- Nb4RuMo3 (space group P4/mmm): PET-MAD-S 1.6 (machine-learned potential) cell volume V (8 atoms) 132.8 Å³